At the the study of a defect (r2SCAN+rVV10, against HSE06's band edges, with one trapped carrier's self-interaction removed) level, substitutional Cd on the Si site (Cd(Si)) in SiSeS (space group P2_1/c) shows a defect's formation energy in mid-gap, under the growth that favours it of 1.93 eV.
At the r2SCAN+rVV10 and r2SCAN level, LaSbS3 (space group P2_1/c) shows an electron Frohlich coupling of 2.29, an electron polaron binding of 62 meV, an electron polaron mass of 2.2 m_e, a hole Frohlich coupling of 1.65, a hole polaron binding of 43 meV and a hole polaron mass of 0.90 m_e.
According to r2SCAN+U, MgFeCr4O8 (space group Cm) has a bulk over shear modulus of 2.64, a longitudinal sound speed of 7.79 km/s, a transverse sound speed of 3.91 km/s, a mean sound speed of 4.39 km/s, a Debye temperature of 597 K and a minimum lattice thermal conductivity of 1.8 W/(m K).
At the r2SCAN meta-GGA level, Ba3CeRu2O9 (space group P6_3/mmc) shows a Curie Weiss temperature of -215 K.
At the optPBE-vdW level, Hf5C4N (space group I4/m) (remark: doubtful: it includes the strain energy of another functional's geometry) shows an energy of formation of -1.29 eV/atom.
According to HSE06 hybrid DFT, Mo2O5 (space group Pmmn) has a calculated band gap of 1.58 eV.
At the r2SCAN meta-GGA level, MgCoNi (space group Imma) shows a width of hyperbolic range of 0.00 eV and a mean interband ε2 from 800 to 2500 nm of 41.
According to r2SCAN+rVV10, BiSb2Te3 (space group P-3m1) has a bulk modulus of 33 GPa.
At the r2SCAN+rVV10 level, NbPtSe5 (space group Cmcm) shows a states at Fermi level with spin-orbit coupling of 0.19 per eV per atom.
According to r2SCAN meta-GGA, BiGeSbO6 (space group P-31c) (T = 300 K) has a median free path (heat carriers) of 20 nm, a median speed (heat carriers) of 2.4 km/s and a median lifetime (heat carriers) of 10 ps.
According to r2SCAN meta-GGA, Ca2LaGaN (space group P4/mmm) has a log moment slope with log volume of 2.83 and a hydrostatic bulk modulus of 59.1 GPa.
At the r2SCAN meta-GGA level, B2 PrHg shows a mean phonon frequency (Pr) of 83 cm-1 and a mean phonon frequency (Hg) of 52 cm-1.
According to r2SCAN meta-GGA, Pd14AuSn (space group Amm2) has a calculated band gap of 0.00 eV.
According to r2SCAN meta-GGA, CaZn2In (space group P4/mmm) (at the lattice parameters of CaAu2In) has a lowest optical phonon at the zone centre (negative if imaginary) of 28.26 cm⁻¹.
At the HSEsol level, Ba3Al2Sb4 (space group Pnma) (remark: without LO-TO splitting) shows a top optical phonon of 330 cm-1.
At the r2SCAN+U level, Cs2UCl2F4 (space group C2/m) shows an energy above hull of 55 meV/atom and a density of 4.41 g/cm³.